With r²SCAN, we obtain for tetragonal AlPt$_{2}$Ti$_{2}$Sb (space group #122) a largest Pockels coefficient of 1.61 pm/V, a largest n3r of 125 pm/V and a largest n3r over the permittivity along the field of 5.25 pm/V.

With r²SCAN, we obtain for monoclinic Ga$_{2}$Mg$_{2}$SrN$_{4}$ (space group #8) a largest Pockels coefficient of 3.87 pm/V, a largest n3r of 49.1 pm/V and a largest n3r over the permittivity along the field of 3.32 pm/V.

With r2SCAN and r2SCAN+rVV10, we obtain for cubic VTl$_{3}$Se$_{4}$ (space group #217) a largest Pockels coefficient of 1.86 pm/V, a largest n3r of 46.8 pm/V, a largest n3r over the permittivity along the field of 2.27 pm/V and a refractive index of 2.931.

With r²SCAN, we obtain for tetragonal Zn$_{2}$LaPN$_{4}$ (space group #121) a largest Pockels coefficient of 1.94 pm/V, a largest n3r of 31.8 pm/V and a largest n3r over the permittivity along the field of 1.78 pm/V.

With r²SCAN, we obtain for half-Heusler SnPtTi a largest Pockels coefficient of 1.57 pm/V, a largest n3r of 122 pm/V, a largest n3r over the permittivity along the field of 5.12 pm/V and a refractive index of 4.268.

With r²SCAN, we obtain for hexagonal LiKSO$_{4}$ a largest Pockels coefficient of 1.36 pm/V, a largest n3r of 4.42 pm/V and a largest n3r over the permittivity along the field of 0.84 pm/V.

Calculations on Al2Si2O5(OH)4 (space group P1) with r2SCAN and r2SCAN+rVV10 yield a largest Pockels coefficient of 3.01 pm/V, a largest n3r of 11.8 pm/V and a largest n3r over the permittivity along the field of 2.31 pm/V.

With r²SCAN, we obtain for tetragonal ordered Mg$_{0.8}$Cd$_{0.2}$S (space group #119) a largest Pockels coefficient of 0.74 pm/V, a largest n3r of 6.03 pm/V and a largest n3r over the permittivity along the field of 0.89 pm/V.

With r2SCAN and r2SCAN+rVV10, we obtain for Cd2Zn2TeSe3 (space group C2) a largest Pockels coefficient of 4.07 pm/V, a largest n3r of 73.7 pm/V and a largest n3r over the permittivity along the field of 7.30 pm/V.

Calculations on Bi$_{2}$MgTiO$_{6}$ (space group R3) with r²SCAN yield a largest Pockels coefficient of 13.5 pm/V, a largest n3r of 185 pm/V and a largest n3r over the permittivity along the field of 6.26 pm/V.

Calculations on cinnabar-type HgSe with r2SCAN and r2SCAN+rVV10 yield a largest Pockels coefficient of 4.39 pm/V, a largest n3r of 127 pm/V and a largest n3r over the permittivity along the field of 6.28 pm/V.